First-principles data

Task: estimate the r2SCAN+rVV10 result for Cs$_4$RbTh$_{10}$Ga$_{24}$ (Pmm2, #25).
Answer: D$_{calc}$ 6.79 g/cm^3, energy above the convex hull of competing phases 37 meV/atom, cohesive energy 4.18 eV per atom and N(E$_F$) 0.27 per eV per atom

Task: estimate the PET-OMAD-S+D3(BJ) (machine-learned potential) result for a sheet of LiH2N (C2/c) (3 layers).
Answer: energy of cleavage 0.38 J/m2

Q: What does r2SCAN+rVV10 give for Nb$_5$Sb$_4$ (I4/m, #87)?
A: The principal plasma energy ratio ħω_p,mid/ħω_p,max is 0.86, the solar absorptance α$_s$ (flat surface) is 46 %, the light transmittance τ$_v$ of a layer of thickness 10 nm under daylight illumination is 25 %, the negative of the ratio of the real to the imaginary part of the permittivity at 633 nm is 0.00, the reflectance at 633 nm is 50 % and the reflectivity difference ΔR between polarisations at λ = 633 nm is 3 points.

Q: What does DFT-HSE06 give for Mn$_2$Fe$_5$Ni (P4mm, #99)?
A: The density of electronic states g(E) within roughly 0.2 eV on either side of the Fermi level is 0.448 states/eV per atom, the spin polarization ratio near the Fermi energy is -57.46 % and the largest single-site spin moment (m$_{max}$) is 3.564 μ_B.

Q: What does r2SCAN+rVV10 give for C14H14N8S4 (P21/c)?
A: The valence-band separation E$_{v1}$ − E$_{v2}$ is 0.00 eV.

Task: estimate the DFT-r2SCAN result for Sr$_3$Ir$_2$In$_3$ (C2/m, #12).
Answer: real part of the dielectric constant at a wavelength of 633 nm -3.9 and ε$_2$ at 633 nm 12

Task: estimate the DFT-PBEsol result for HfTi$_3$SiC$_2$ (Cmcm, #63).
Answer: ΔH$_f$ -0.86 eV per atom

Task: estimate the DFT-r2SCAN result for La2ZrIr4Ge3 (P-4m2).
Answer: N(E$_F$) with SOC 0.41 per eV per atom

Q: What does DFT-r2SCAN give for ZrMnNiAl5 (I4mm)?
A: The Zr atomic magnetic moment μ(Zr) is 0.06 μ_B, the Mn atomic magnetic moment μ(Mn) is 3.02 μ_B and the Ni atomic magnetic moment μ(Ni) is 0.20 μ_B.

Q: What does r2SCAN+rVV10 give for TiMnTe4 (C2/m) (at 6 GPa)?
A: The density of electronic states g(E) within roughly 0.2 eV on either side of the Fermi level is 0.378 states/eV per atom, the spin polarization ratio near the Fermi energy is 51.57 % and the largest single-site spin moment (m$_{max}$) is 3.555 μ_B.

Task: estimate the DFT-r2SCAN result for Ta4BP (P4/mcc).
Answer: N(E$_F$) with SOC 0.30 per eV per atom and cohesive energy including spin-orbit coupling 7.30 eV per atom

Q: What does r2SCAN + spin-orbit coupling give for Cu(NO3)2 (P-1)?
A: The spin magnetisation is 0.12 T.

Q: What does DFT-r2SCAN give for Ba$_2$Au$_4$InSi$_3$ (P$\bar{4}$m2, #115)?
A: The occupation n_5p per In atom is 2.3, the occupied In 5p band center relative to the Fermi level is -3.31 eV, the occupation n_3p per Si atom is 3.2 and the occupied Si 3p band center relative to the Fermi level is -3.03 eV.

Q: What does DFT-HSE06 give for Sb on Ge's site in La3CuGeS7 (P63)?
A: The transition level ε(+1/0) measured from the VBM is 1.75 eV, the transition level ε(+1/0) measured down from the CBM is 0.96 eV, the transition level ε(0/−1) measured from the VBM is 1.84 eV and the transition level ε(0/−1) measured down from the CBM is 0.87 eV.

Q: What does r2SCAN+U shifted to the HSE06 gap give for Mn$_2$Cr(PO$_4$)$_3$ (C2/c, #15)?
A: The calculated offset of the absorption onset above the band gap is 0.20 eV, the absorption threshold for vertical transitions at α = 10 μm⁻¹ is 3.14 eV, the linear absorption coefficient (direct transitions, 589 nm) is 0.00 per μm and the ideal PCE at 0.5 μm absorber thickness (direct transitions only) is 7.8 %.

Task: estimate the DFT-HSE06 result for EuMoO$_4$F (P2$_1$/c, #14).
Answer: calculated bandgap energy 3.59 eV

Q: What does DFT-r2SCAN give for full-Heusler Fe$_2$CrGa?
A: The spectral position of the reflectivity minimum is 520 nm and the reflectivity at the bottom of the spectral dip is 52 %.

Q: What does DFT-r2SCAN give for Ti$_6$VGa$_5$ (P2/m, #10)?
A: The bare plasma frequency ω$_{pl}$ is 1.71 eV, the rms band velocity at the Fermi level is 1.86 ×10⁵ m/s, the electrical resistivity times electron MFP is 34.6 ×10⁻¹⁶ Ω m², the ħω_p,min is 1.19 eV, the Drude plasma energy (maximum over directions) is 2.06 eV and the ρλ along the most favorable axis is 25.0 ×10⁻¹⁶ Ω m².

Task: estimate the DFT-r2SCAN result for Tc3Ru (P63/mmc).
Answer: bare plasma frequency ω$_{pl}$ 7.34 eV, rms band velocity at the Fermi level 5.86 ×10⁵ m/s, electrical resistivity times electron MFP 5.68 ×10⁻¹⁶ Ω m², ħω_p,min 6.56 eV, Drude plasma energy (maximum over directions) 8.70 eV and ρλ along the most favorable axis 4.10 ×10⁻¹⁶ Ω m²

Q: What does r2SCAN+rVV10 give for TaV$_3$Te$_8$ (R$\bar{3}$m, #166)?
A: The minimum V–Te interatomic distance is 2.69 Å and the minimum Ta–Te interatomic distance is 2.73 Å.

Q: What does DFT-r2SCAN give for BaSr$_2$LaPd (P4/mmm, #123)?
A: The hyperbolic bandwidth is 0.00 eV and the mean interband ε″ (800–2500 nm) is 26.

Q: What does DFT-r2SCAN give for BaAg(SO$_4$)$_2$ (P$\bar{1}$, #2)?
A: The V$_{zz}$ at the Ag nucleus is -14.5 ×10²¹ V/m², the asymmetry parameter η of the Ag EFG tensor is 0.23, the V$_{zz}$ at the Ba nucleus is 3.76 ×10²¹ V/m², the asymmetry parameter η of the Ba EFG tensor is 0.67, the Ba quadrupolar coupling magnitude is 21.5 MHz and the highest NQR transition frequency for Ba is 11.5 MHz.

Task: estimate the r2SCAN+rVV10 result for Tl2Sc2HfTe6 (C2/m).
Answer: V$_{zz}$ at the Hf nucleus -4.78 ×10²¹ V/m², asymmetry parameter η of the Hf EFG tensor 0.57, Hf quadrupolar coupling magnitude 389 MHz and highest NQR transition frequency for Hf 80.6 MHz

Q: What does DFT-PBEsol give for Ga$_{Pt}$ in CoPtGe$_4$ (R$\bar{3}$m, #166) (1 out of 4)?
A: The substitution energy E$_{sub}$ is 1.78 eV.